Simulation summary

compound, space group, theory, result
AlS₈Ta₄, P6₃/mmc, r2SCAN, energy above hull 0.0 meV/atom; cohesive energy 5.81 eV/atom; states at Fermi level 0.25 per eV per atom; unenhanced Sommerfeld coefficient 7.7 mJ/(mol K²); density 7.20 g/cm³; formation energy with spin-orbit coupling -1.257 eV/atom
IrMgPdY, F4̄3m, r2SCAN, energy above hull 84 meV/atom; cohesive energy 4.98 eV/atom; states at Fermi level 0.26 per eV per atom; unenhanced Sommerfeld coefficient 2.40 mJ/(mol K²); density 9.44 g/cm³; formation energy with spin-orbit coupling -0.696 eV/atom
Ba3Mg2Ag4Zn2, P-3m1, r2SCAN, energy above hull 88 meV/atom; cohesive energy 2.34 eV/atom; states at Fermi level 0.61 per eV per atom; unenhanced Sommerfeld coefficient 15.9 mJ/(mol K²); density 5.26 g/cm³
Ag₄Cl₁₂CsMn₃, R32, r²SCAN+U+rVV10, energy above hull 98 meV/atom; states at Fermi level 0.46 per eV per atom; unenhanced Sommerfeld coefficient 21.6 mJ/(mol K²); density 3.64 g/cm³
Ag₂Ba₆Ga, Fmmm, r²SCAN+rVV10, energy above hull 0.0 meV/atom; cohesive energy 2.75 eV/atom; states at Fermi level 0.91 per eV per atom; unenhanced Sommerfeld coefficient 19.26 mJ/(mol K²); density 4.78 g/cm³
Tb6Al3Si, I4/mcm, r2SCAN, energy above hull 33 meV/atom; states at Fermi level 0.52 per eV per atom; unenhanced Sommerfeld coefficient 12.2 mJ/(mol K²); density 6.84 g/cm³; net moment without 4f moments 0.52 μB per formula unit
Ga₂MgMnRu₄, P4/mmm, r2SCAN, energy above hull 59 meV/atom; cohesive energy 4.70 eV/atom; states at Fermi level 0.69 per eV per atom; unenhanced Sommerfeld coefficient 13.12 mJ/(mol K²); density 9.48 g/cm³
GeLa₂Pt₃, Pmm2, r2SCAN, energy above hull 29 meV/atom; cohesive energy 5.95 eV/atom; states at Fermi level 0.49 per eV per atom; unenhanced Sommerfeld coefficient 6.96 mJ/(mol K²); density 11.43 g/cm³; formation energy with spin-orbit coupling -1.127 eV/atom
AlGeSr, P6̄m2, r2SCAN, energy above hull 0.0 meV/atom; cohesive energy 3.65 eV/atom; states at Fermi level 0.39 per eV per atom; unenhanced Sommerfeld coefficient 2.79 mJ/(mol K²); density 4.07 g/cm³
Ni₂RuSc₅, I4/mcm, r2SCAN, energy above hull 17 meV/atom; cohesive energy 4.88 eV/atom; states at Fermi level 0.80 per eV per atom; unenhanced Sommerfeld coefficient 15.20 mJ/(mol K²); density 4.99 g/cm³
Ga₃La₂Ni₅, Ibam, r2SCAN, energy above hull 60 meV/atom; cohesive energy 4.42 eV/atom; states at Fermi level 0.67 per eV per atom; unenhanced Sommerfeld coefficient 15.9 mJ/(mol K²); density 7.75 g/cm³
Ba₂Ga₄GePd₃, P4̄m2, r2SCAN, energy above hull 68 meV/atom; cohesive energy 3.79 eV/atom; states at Fermi level 0.52 per eV per atom; unenhanced Sommerfeld coefficient 12.2 mJ/(mol K²); density 7.29 g/cm³
Co₅Ti₄Zn, P4/mmm, r2SCAN, energy above hull 20 meV/atom; cohesive energy 4.74 eV/atom; states at Fermi level 0.48 per eV per atom; unenhanced Sommerfeld coefficient 11.4 mJ/(mol K²); density 7.06 g/cm³
MnPdRhSc, F4̄3m, r2SCAN, energy above hull 53 meV/atom; cohesive energy 4.96 eV/atom; states at Fermi level 0.39 per eV per atom; unenhanced Sommerfeld coefficient 3.72 mJ/(mol K²); density 8.15 g/cm³
Co₂Ga₃Zr, P6/mmm, r2SCAN, energy above hull 76 meV/atom; cohesive energy 4.27 eV/atom; states at Fermi level 0.34 per eV per atom; unenhanced Sommerfeld coefficient 4.80 mJ/(mol K²); density 8.10 g/cm³
Cu₃S₂₄Ta₁₄, P1, r2SCAN, energy above hull 0.0 meV/atom; cohesive energy 5.90 eV/atom; states at Fermi level 0.24 per eV per atom; unenhanced Sommerfeld coefficient 23.0 mJ/(mol K²); density 7.88 g/cm³; formation energy with spin-orbit coupling -1.160 eV/atom